Calculated properties

EuPt4Ag (F-43m)
functional: r²SCAN
permittivity at 633 nm (ε1): -9.3
permittivity at 633 nm (ε2): 17

hexagonal MnN3Sr3 (P63/m)
functional: r²SCAN
rms displacement at 298 K (Sr, c): 0.084 Å
rms displacement at 298 K (Sr, perpendicular to c): 0.095 Å
rms displacement at 298 K (Mn, c): 0.077 Å
rms displacement at 298 K (Mn, perpendicular to c): 0.077 Å
rms displacement at 298 K (N, c): 0.098 Å
rms displacement at 298 K (N, perpendicular to c): 0.096 Å

orthorhombic B12C2Mg (Imma), temp. 300 K
functional: r²SCAN
cubic forces at classical thermal displacements percent of harmonic: 11
four phonon percent of heat carrying phonons scattering: 8
tunnelling percent of conductivity: 2

RbSmS2(10-14) with a BeO(10-10) overlayer
functional: r²SCAN+rVV10
work of separation: 1.01 J/m²
shortest distance across: 2.28 Å
interface dipole: 0.90 eV

CdIn4I6 (P4/mnc)
functional: r²SCAN+rVV10
band centre from the valence band top (filled shells, I 5p): -2.17 eV

orthorhombic In7La3Ni2 (Cmmm)
functional: r²SCAN
electrons per atom (filled shells, In 5s): 1.1
band centre from the Fermi level (filled shells, In 5s): -5.42 eV
electrons per atom (filled shells, In 5p): 2.0
band centre from the Fermi level (filled shells, In 5p): -2.26 eV

SnGe4Te5 (Cm)
functional: HSE
theoretical band gap: 0.57 eV

triclinic As2GeO7 (P-1), conduction electrons
functional: HSE06+SOC
Seebeck coefficient at 300 K (doping 1e+18 per cm³): -387 μV/K
Seebeck coefficient at 300 K (doping 1e+19 per cm³): -198 μV/K
Seebeck coefficient at 300 K (doping 1e+20 per cm³): -61 μV/K

SrAs2O6 (P-31m)
functional: r²SCAN
rms displacement at 298 K (Sr, c): 0.069 Å
rms displacement at 298 K (Sr, perpendicular to c): 0.088 Å
rms displacement at 298 K (As, c): 0.070 Å
rms displacement at 298 K (As, perpendicular to c): 0.055 Å
rms displacement at 298 K (O, c): 0.082 Å
rms displacement at 298 K (O, perpendicular to c): 0.075 Å

monoclinic AsRbS6 (P21/m)
functional: r²SCAN+rVV10
volume: 26.9 Å³ per atom

rhombohedral Co3CuNi2S8 (R3m)
functional: r²SCAN
energy of formation: -0.52 eV per atom

RbK3(SeO4)2 (P-3m1)
functional: r²SCAN
distance to the next valence band: 0.00 eV

tetragonal Cl2FTlV (P4/mmm)
functional: r²SCAN+U
distance to the next valence band of its spin: 0.00 eV

tetragonal Cd6LaY (P4/mmm), periodic 3/3 multilayer
functional: HISS
theoretical band gap: 0.00 eV

orthorhombic Ca5GaMg2 (Pbam)
functional: r²SCAN
permittivity at 633 nm (ε1): -9.4
permittivity at 633 nm (ε2): 8.2

tetragonal Ag2BaSr2 (P4/mbm)
functional: r²SCAN
interband ε2 (0.5 eV): 70
interband ε2 (0.75 eV): 37
interband ε2 (1 eV): 30
interband ε2 (1.25 eV): 23
interband ε2 (1.5 eV): 15
interband ε2 (2 eV): 12